Simulation summary

Formula	Symmetry	Functional	Result
AgMnCl3	R-3	r2SCAN+U	electron effective mass 0.38 m_e
TmSc2Cu	Pnma	DFT-r2SCAN	nearest neighbours (Sc–Cu) 2.63 Å; nearest neighbours (Tm–Cu) 2.70 Å